{"formula": "CdSeO3", "sg": "Pnma", "xc": "r2SCAN", "slope of E_g versus pressure [meV/GPa]": 38.7, "calculated change in band gap per unit volumetric strain [eV]": -3.19, "calculated hydrostatic deformation potential of the lowest direct gap (dE/d ln V) [eV]": -3.38, "bulk modulus of elasticity [GPa]": 82.4}
{"formula": "hexagonal Y2O2S", "sg": "P-3m1", "case": "Zr on Y's site", "xc": "r2SCAN with HSE06 band edges", "photoluminescence linewidth at 300 K for recombination of a valence-band hole with the defect in charge state 0 [eV]": 0.58}
{"formula": "F4 Fe1 Tl1", "sg": "C2/c, monoclinic", "xc": "r2SCAN+U", "elastic stiffness constant C44 [GPa]": 47.5, "elastic stiffness constant C55 [GPa]": 24.2, "elastic stiffness constant C66 [GPa]": 22.2, "elastic stiffness constant C15 [GPa]": 7.3, "elastic stiffness constant C25 [GPa]": -1.1, "elastic stiffness constant C35 [GPa]": -12.7}
{"formula": "Al2 Ge1 Ni2 Ru1", "sg": "I4/mmm, tetragonal", "xc": "SevenNet-0 (machine-learned potential)", "remark": "doubtful: the cell and its end members may not have kept one structure", "mixing enthalpy with respect to P4/mmm RuNi₂Al₃ and P4/mmm RuNi₂Ge₃ [meV atom⁻¹]": -6.275}
{"formula": "Co2 Li1 Si1", "sg": "Fm3̄m, cubic", "xc": "HISS", "lowest zone-centre optic mode frequency (negative when imaginary) [cm⁻¹]": 318.0}
{"formula": "Ga1 S1", "sg": "R3̄m, rhombohedral", "case": "Cl incorporated on the S sublattice, growth conditions most conducive to defect formation", "xc": "r2SCAN+rVV10 with HSE06 band edges", "formation energy (E_F = E_g/2) [eV]": 1.11}
{"formula": "a-Ga₀.₈Al₀.₂O₁.₅ gate dielectric on GaAs", "xc": "r2SCAN with hybrid band edges", "remark": "a learned potential made the glass; this method failed its lab check", "conduction band offset E_c(insulator) − E_c(semiconductor) [eV]": 0.15, "valence band offset E_v(semiconductor) − E_v(insulator) [eV]": 3.63}
{"formula": "Au1 S6 Y3", "sg": "P1̄, triclinic", "case": "at T = 600 K", "xc": "r2SCAN", "third-order force as a percentage of the second-order force for classical thermal displacements": 25, "percent of heat-carrying phonon scattering due to four-phonon processes": 10, "tunnelling contribution as a percentage of thermal conductivity": 12}
{"formula": "ordered Na₀.₅K₀.₅H", "sg": "R3m, rhombohedral", "xc": "LDA", "directional harmonic mean hole mass ⟨1/m_h*⟩⁻¹ [mₑ]": 0.926}
{"formula": "ordered TaMoS₁.₅Se₂.₅", "sg": "P3m1, trigonal", "case": "neutral vacant Ta site (next to 3 S and 3 Se), 36-atom host supercell, chemical potentials taken from the elemental phases", "xc": "optB88-vdW", "remark": "doubtful: it includes the strain energy of another functional's geometry", "E_form [eV]": 3.8}
{"formula": "SnGe3S2Se2", "sg": "R3m", "case": "at 1.5 GPa", "xc": "PET-OMAD-S (machine-learned potential)", "volume [Å3/atom]": 21}
{"formula": "amorphous Al₀.₆₄Si₀.₃₆O₁.₆₈", "xc": "r2SCAN+rVV10", "remark": "a learned potential made the glass; this method failed its lab check; its conductivities tend to be low", "Allen–Feldman thermal conductivity κ_AF at 300 K [W/m-K]": 1.15, "heat diffusivity at 300 K [mm²/s]": 0.532}
{"formula": "MoO₂(101) [P4₂/mnm] on top of AlSb(110) [F4̄3m]", "xc": "r2SCAN+rVV10", "remark": "this method failed a lab check: work of separation", "ideal work of separation [J m-2]": 1.15}
{"formula": "Cu2 Li1 P2 Y1", "sg": "P3̄m1, trigonal", "case": "(011̄1) face, outermost layer a half-occupied layer of Li, subsurface Cu", "xc": "r2SCAN", "mean in-plane tensile surface stress [N/m]": 1.2}
{"formula": "AgSnSb", "sg": "F-43m", "xc": "r2SCAN+rVV10", "N(E_F) with SOC [per eV per atom]": 0.24}
{"formula": "Pd5 Sn1", "sg": "C2/m, monoclinic", "case": "119Sn Mössbauer spectrum", "xc": "r2SCAN", "Sn isomer shift δ (vs. CaSnO₃ or SnO₂) [mm/s]": 1.46, "ΔE_Q(Sn) [mm/s]": 0.18, "tin electric field gradient (V_zz) [×10²¹ V/m²]": -2.15, "quadrupole asymmetry parameter for tin": 0.15}